Simulation summary

## VIrCoGa (F-43m)
AM05 results
net magnetic moment: 0.5 μB per atom